DFT results

r2SCAN run on VRh3 (P63/mmc) finished: width of hyperbolic range = 0.00 eV, mean interband ε2 from 800 to 2500 nm = 48
r2SCAN run on Ag3Zn2Al6 (R-3m) finished: width of hyperbolic range = 0.00 eV, mean interband ε2 from 800 to 2500 nm = 75
r2SCAN run on Ca4Zn3Ge (R-3m) finished: width of hyperbolic range = 0.00 eV, mean interband ε2 from 800 to 2500 nm = 19
r2SCAN run on Nb5PdAu4 (P4/mmm) finished: width of hyperbolic range = 0.00 eV, mean interband ε2 from 800 to 2500 nm = 40
r2SCAN run on CaSc2Zn3 (P4/mmm) finished: width of hyperbolic range = 0.00 eV, mean interband ε2 from 800 to 2500 nm = 24
r2SCAN run on Co3Cu2Al8 (Cmmm) finished: width of hyperbolic range = 0.00 eV, mean interband ε2 from 800 to 2500 nm = 36
r2SCAN run on Y2IrZn16 (R3m) finished: width of hyperbolic range = 0.00 eV, mean interband ε2 from 800 to 2500 nm = 56
r2SCAN run on Y2Pt3AgAl4 (P-4m2) finished: width of hyperbolic range = 0.00 eV, mean interband ε2 from 800 to 2500 nm = 42
r2SCAN run on Sc5Nb (Cmmm) finished: width of hyperbolic range = 0.00 eV, mean interband ε2 from 800 to 2500 nm = 45
r2SCAN run on LaMg9Pd2 (I41/amd) finished: width of hyperbolic range = 0.00 eV, mean interband ε2 from 800 to 2500 nm = 48
r2SCAN run on TiNbPt2 (P4/mmm) finished: width of hyperbolic range = 0.00 eV, mean interband ε2 from 800 to 2500 nm = 30
r2SCAN run on Hf3Pd2ZnAl3 (P-62m) finished: width of hyperbolic range = 0.00 eV, mean interband ε2 from 800 to 2500 nm = 43
r2SCAN run on LaAuZn2Al (Imm2) finished: width of hyperbolic range = 0.00 eV, mean interband ε2 from 800 to 2500 nm = 38
r2SCAN run on Ta15Nb (Cmmm) finished: width of hyperbolic range = 0.00 eV, mean interband ε2 from 800 to 2500 nm = 7.1
r2SCAN run on Au3AlSn2 (Pm) finished: width of hyperbolic range = 0.00 eV, mean interband ε2 from 800 to 2500 nm = 63
r2SCAN run on LaRuSi3 (I4mm) finished: width of hyperbolic range = 0.00 eV, mean interband ε2 from 800 to 2500 nm = 29
r2SCAN+rVV10 run on Bi2AsP (R3m) finished: width of hyperbolic range = 0.00 eV, mean interband ε2 from 800 to 2500 nm = 10
r2SCAN run on BaYPt2P2 (P-3m1) finished: width of hyperbolic range = 0.23 eV, mean interband ε2 from 800 to 2500 nm = 22
r2SCAN run on Sc5CuAu4 (P4/mmm) finished: width of hyperbolic range = 0.00 eV, mean interband ε2 from 800 to 2500 nm = 20
r2SCAN run on RhPtAl2 (P4/mmm) finished: width of hyperbolic range = 0.00 eV, mean interband ε2 from 800 to 2500 nm = 22
r2SCAN run on Pt2InBi2 (P21/m) finished: width of hyperbolic range = 0.00 eV, mean interband ε2 from 800 to 2500 nm = 47
r2SCAN run on Y2Pd3AgSn4 (P-4m2) finished: width of hyperbolic range = 0.00 eV, mean interband ε2 from 800 to 2500 nm = 25
r2SCAN run on Mg3Sc2TaN6 (C2/m) finished: width of hyperbolic range = 0.00 eV, mean interband ε2 from 800 to 2500 nm = 6.9
r2SCAN run on SrPdCuGa2 (I-4m2) finished: width of hyperbolic range = 0.00 eV, mean interband ε2 from 800 to 2500 nm = 31
r2SCAN run on La2V2N5 (C2/m) finished: width of hyperbolic range = 0.17 eV, mean interband ε2 from 800 to 2500 nm = 5.0
r2SCAN run on Ta5Nb6Au (Immm) finished: width of hyperbolic range = 0.00 eV, mean interband ε2 from 800 to 2500 nm = 60
r2SCAN run on Y2RuPt (P4/mmm) finished: width of hyperbolic range = 0.00 eV, mean interband ε2 from 800 to 2500 nm = 35
r2SCAN run on LaPd9Sn2 (P4/mmm) finished: width of hyperbolic range = 0.00 eV, mean interband ε2 from 800 to 2500 nm = 37
r2SCAN run on Sr2PtAg2 (Cmcm) finished: width of hyperbolic range = 0.00 eV, mean interband ε2 from 800 to 2500 nm = 21
r2SCAN run on Sc4GaGeN2 (P-6m2) finished: width of hyperbolic range = 0.00 eV, mean interband ε2 from 800 to 2500 nm = 27